Computed values

crystal & symmetry & theory & result \\
\hline
orthorhombic BaN₈Si₆ & No. 44 & r²SCAN & bandgap temperature coefficient dE_g/dT at 300 K -0.55 meV/K; energy gap shift due to zero-point motion -485 meV; band gap renormalization at 300 K -571 meV; ΔE_g (0 K → 300 K) -86 meV; mean ε_∞ 4.40 \\
orthorhombic Cd₄SeTe₃ & No. 25 & r²SCAN & (∂E_g/∂T)_V at 300 K -0.31 meV/K; fixed-lattice el-ph contribution to ΔE_g(ZPR) -38 meV; constant-volume vibrational band-gap renormalisation at 300 K -115 meV \\
orthorhombic Cd₄Se₃Te & No. 25 & r²SCAN & thermal expansion contribution to the band gap temperature coefficient at 300 K -0.02 meV/K; implicit (lattice dilation) part of the zero-point bandgap correction -7 meV; ΔE_g(300 K) from thermal expansion (incl. zero-point) -7 meV \\
trigonal Ba₅O₁₅Ta₄ & No. 164 & r²SCAN & bandgap temperature coefficient dE_g/dT at 300 K -0.54 meV/K; energy gap shift due to zero-point motion -477 meV; band gap renormalization at 300 K -557 meV; ΔE_g (0 K → 300 K) -80 meV; mean ε_∞ 4.40 \\